Calculated properties

compound & space group & functional & result \\
\hline
ordered ThSi0.5Ge0.5 & Pmc21 & r2SCAN meta-GGA & conventional cell volume 201.2 Å³; number of atoms in the cell 8 \\
CuSc2Te2F4 & Cmcm & r2SCAN+rVV10 & unit cell volume 2840 Å³; number of atoms in the cell 144 \\
La2CuPd5Al & Cm & PET-OMat-S (machine-learned potential) & conventional cell volume 343.6 Å³; number of formula units Z 2; volume per atom 19.09 Å³ \\
CuBi3 & P-1 & r2SCAN+rVV10 & unit cell volume (32 atoms) 936.0 Å³; volume per atom 29.25 Å³ \\